Cu2ZnBSe3Br (Pmn21, orthorhombic) by DFT-HSE06 -> computed Eg (direct) 1.84 eV, ρ 5.19 g/cc, ΔE vs. competing phases 59 meV/atom
NiGeF6 (R-3) by r²SCAN+U -> bulk modulus K 41 GPa
PuF4 (Fmmm, orthorhombic) by r²SCAN+rVV10 -> E_hull 73 meV/atom, cohesive energy per atom 5.28 eV per atom, ρ 8.49 g/cc, ΔHf (incl. SOC) -3.865 eV per atom; vs lab value: PuF4 (C2/c): formation enthalpy = -1846 kJ/mol; PuF4 (monoclinic, ZrF4 type, C2/c): density = 7 g/cm³
SrNiPdAs2 (I-4m2, tetragonal) by DFT-r2SCAN -> plasma frequency 4.64 eV, vF,rms 5.87 ×10⁵ m/s, ρ·λ 13.7 ×10⁻¹⁶ Ω m², smallest intraband plasma frequency 4.18 eV, ħω_p (max) 5.45 eV, ρλ product along the best axis 10.6 ×10⁻¹⁶ Ω m²
AuC2N3 (Cmcm, orthorhombic) by MS1 (remark: doubtful) -> orientationally averaged effective hole mass (harmonic average) 0.621 mₑ
BaGe4O9 (P321, trigonal) by DFT-r2SCAN -> low-frequency dielectric constant 10
WC on AlGaN2(10-10) by r²SCAN with HSE06 band edges (remark: this method failed its lab check) -> electron injection barrier 2.04 eV, hole injection barrier 2.14 eV
Ba3Zn3In2 (Cmcm, orthorhombic) by DFT-r2SCAN -> computed Eg 0.0 eV
ZnInAsSe (R3m, rhombohedral) by r²SCAN+rVV10 -> ρ 5.44 g/cc, ΔE vs. competing phases 49 meV/atom, cohesive energy per atom 3.06 eV per atom
Sc5NiPd4 (P4/mmm, tetragonal) by DFT-r2SCAN -> unscreened plasma energy of the conduction electrons 6.25 eV, minimum unscreened plasma energy over polarizations 5.91 eV, lowest bulk plasmon energy 11.00 eV, negative of the ratio of the real to the imaginary part of the permittivity at 633 nm 0.58, solar energy absorption of an opaque layer 38 %, daylight transmission at 10 nm thickness 55 %
galena (PbS) (Fm-3m, cubic), (210) surface plane by DFT-r2SCAN -> E_surf 0.3 J/m²
SrNiRuB2 (I-4m2, tetragonal) by DFT-r2SCAN -> average interband dielectric loss factor ε″ over the 800–2500 nm band 28
Sc4TiAl (Cmmm, orthorhombic) by DFT-r2SCAN -> g(EF) 0.96 per eV per atom
RbTl2TaI8 (P2/m, monoclinic) by r²SCAN+rVV10 -> EFG tensor eigenvalue Vzz for Ta -9.64 ×10²¹ V/m², η of the EFG at Ta 0.08, magnitude of CQ(Ta) 739 MHz, position of the highest-frequency peak in the tantalum NQR spectrum 158 MHz
La6CoIr2Pd (R3) by DFT-r2SCAN -> volume-normalised absorption cross-section of a small spherical particle in water over 400–700 nm 16 μm²/μm³, volume-normalised absorption cross-section of a small spherical particle in water over 700–1350 nm 5.7 μm²/μm³
NbCrPt2 (P4/mmm, tetragonal) by DFT-r2SCAN -> saturation magnetization 0.39 T, spin polarization P at the Fermi energy -5 %
YAuS2 (R-3m, rhombohedral) by r²SCAN+rVV10 (remark: has imaginary modes) -> frequency of the most unstable phonon mode -11 cm^-1, max. phonon frequency 409 cm^-1
AmOBr (P4/nmm, tetragonal) by DFT-HSE06 -> largest single-site spin moment (m_max) 5.971 Bohr magnetons
Na3PaHf2Se6 (C2/m, monoclinic) by DFT-r2SCAN -> computed band gap with SOC 0.00 eV
rhombohedral perovskite BiAlO3 by r²SCAN+rVV10 (remark: with spin-orbit coupling) -> ΔE vs. competing phases 37 meV/atom
Nb2Ni (I4/mcm, tetragonal), +2.4% biaxial strain parallel to (100) by DFT-HSE06 -> lowest Γ-point phonon frequency excluding acoustic modes (imaginary reported as negative) 98.47 cm^-1
WZnAl2 (I-4m2, tetragonal) by PET-MAD-S 1.6 (machine-learned potential) -> lowest Γ-point phonon frequency excluding acoustic modes (imaginary reported as negative) 148.0 cm^-1
Rb2S3 (Cmc21, orthorhombic), conduction electrons by HSE06+SOC -> Seebeck coefficient S at T = 600 K and doping concentration 1e+18 cm⁻³ -574 μV/K, Seebeck coefficient S at T = 600 K and doping concentration 1e+19 cm⁻³ -377 μV/K, Seebeck coefficient S at T = 600 K and doping concentration 1e+20 cm⁻³ -190 μV/K, Seebeck coefficient S at T = 600 K and doping concentration 1e+21 cm⁻³ -53 μV/K
tetragonal YSi2(103)/Nb(110) by r²SCAN+rVV10 -> work of interfacial separation 3.59 J/m², shortest interfacial contact distance 2.50 angstrom, work function of YSi2 minus that of Nb -0.37 eV